Simulation summary

According to DFT-r2SCAN, β-TaON (space group P21/c) has a vibrational entropy (50 K) of 2.4 J/(mol K), a vibrational entropy (100 K) of 10.8 J/(mol K), a vibrational entropy (200 K) of 30.9 J/(mol K), a vibrational entropy (298 K) of 49.5 J/(mol K), a vibrational entropy (600 K) of 92.1 J/(mol K) and a vibrational entropy (1000 K) of 127.8 J/(mol K).
At the PBEsol+DMFT level, Ba2SrV3O9 (space group P-3m1) (remark: doubtful: the run may have ended in a false, metastable or unconverged electronic or spin state) shows an electronic heat capacity coefficient γ of 22.92 mJ/(mol K²).
According to r²SCAN+rVV10, La3SiTe2 (space group Fddd) has an energy above hull of 0.0 meV/atom, a cohesive energy of 5.33 eV/atom, a states at Fermi level of 0.38 per eV per atom, an unenhanced Sommerfeld coefficient of 5.34 mJ/(mol K²), a density of 5.91 g/cm³ and a formation energy with spin-orbit coupling of -1.573 eV/atom.
According to DFT-r2SCAN, Sc2IrGe2 (space group C2/m) has an energy above hull of 25 meV/atom, a cohesive energy of 5.54 eV/atom, a states at Fermi level of 0.41 per eV per atom, an unenhanced Sommerfeld coefficient of 4.80 mJ/(mol K²), a density of 7.83 g/cm³ and a formation energy with spin-orbit coupling of -0.949 eV/atom.
According to PBEsol+DMFT, SrRhNiBiSb (space group P4/nmm) (superlattice period 1 + 1) (remark: doubtful: the k-mesh, or the interpolation on it, may be too coarse) has an electronic heat capacity coefficient γ of 8.870 mJ/(mol K²).
At the r²SCAN+rVV10 level, a-Si0.67La0.2Al0.13O1.84 (remark: a learned potential made the glass) shows a vibrational entropy at 300 K of 1.97 k_B per atom and a zero-point energy of 93.4 meV/atom.
At the DFT-r2SCAN level, Ni3Rh4Ir (space group C2/m) shows an energy above hull of 40 meV/atom, a cohesive energy of 5.33 eV/atom, a states at Fermi level of 1.11 per eV per atom, an unenhanced Sommerfeld coefficient of 20.88 mJ/(mol K²), a density of 12.64 g/cm³ and a formation energy with spin-orbit coupling of 0.024 eV/atom.
At the DFT-r2SCAN level, amorphous Zr63Ti24Al13 (remark: a learned potential made the glass) shows a states at Fermi level of 1.1 per eV per atom and a bare Sommerfeld coefficient of 3.1 ×10⁻⁴ k_B/K per atom.